Compound; Symmetry; Method; Result
Zn3P2; No. 164; DFT (r2SCAN); "cell volume 82.85 Å³; number of atoms in the cell 5"
Pb2Cd2S3Se; No. 160; DFT (PBEsol); "cell volume (hexagonal axes) 557.4 Å³; number of formula units Z 3"
Ti3Rh2CoAl3; P-62m; DFT (r2SCAN); "cell volume 131.0 Å³; number of formula units Z 1; volume per atom 14.56 Å³"
Cs4Na2Li2TeSe3; Fmm2; PET-OMat-S (machine-learned potential); cell volume (48 atoms) 1646 Å³
V6MnRu5; No. 71; DFT (r2SCAN); "cell volume 319.7 Å³; number of atoms in the cell 24; volume per atom 13.32 Å³"
SnSeO5; No. 15; DFT (r2SCAN); "cell volume 402.5 Å³; number of formula units Z 4"
BaCaTi2O6; No. 123; rigid-ion Morse (force field); "cell volume 121.1 Å³; number of atoms in the cell 10"
Mg3Ir2PtIn3; No. 189; DFT (r2SCAN); "cell volume (Z = 1) 159.2 Å³; volume per atom 17.68 Å³"
Al2InGa3N3P3; No. 157; DFT (r2SCAN); "cell volume 190.7 Å³; number of formula units Z 1; volume per atom 15.89 Å³"
LiMgBN2; No. 119; DFT (r2SCAN); "cell volume 125.9 Å³; number of atoms in the cell 10; volume per atom 12.59 Å³"
PdSe; No. 135; hybrid DFT (HSE06); cell volume (Z = 24) 956.2 Å³
Cu2CdSiS4; I-42m; DFT (r2SCAN); "cell volume 305.3 Å³; number of atoms in the cell 16"
Ag; Fm-3m; GFN1-xTB (tight binding); cell volume (4 atoms) 75.69 Å³
Cu2STe; R3m; DFT (r2SCAN); "cell volume (hexagonal axes) 742.8 Å³; number of atoms in the cell 36"
V2TaNbC4; No. 47; r2SCAN+SOC; cell volume (8 atoms) 81.58 Å³
VRuIrSi3; No. 25; MACE-MPA-0 (machine-learned potential); cell volume (Z = 1) 95.31 Å³
TiO2; No. 62; SevenNet-l3i5 (machine-learned potential); "cell volume 205.7 Å³; number of formula units Z 4"
Cu2InGaTe4; No. 42; DFT (PBEsol); "cell volume 899.6 Å³; number of atoms in the cell 32; volume per atom 28.11 Å³"
HfVSe4; No. 65; PET-OMat-S (machine-learned potential); "cell volume 285.8 Å³; number of atoms in the cell 12"
Co3Cu; No. 59; DFT (PBEsol); cell volume (8 atoms) 85.08 Å³
WRh3; No. 194; r2SCAN+rVV10; "cell volume 111.4 Å³; number of atoms in the cell 8"
C12H16Cl6N2O3; No. 13; r2SCAN+rVV10; "cell volume 937.6 Å³; number of formula units Z 2; volume per atom 12.02 Å³"
CsScMo2O8; No. 164; DFT (r2SCAN); cell volume (Z = 1) 238.4 Å³
Rb2I6BrCl; No. 1; r2SCAN+rVV10; "cell volume 454.2 Å³; number of formula units Z 1; volume per atom 45.42 Å³"